According to MS1, orthorhombic AlBiO₃ (Pcca) has a volume of the unit cell of 270.4 Å³ and a number of atoms in the cell of 20.
According to PET-OMAD-S (machine-learned potential), cubic InAuCs₂Br₆ (Fm3̄m) has a unit cell volume (40 atoms) of 1295 Å³.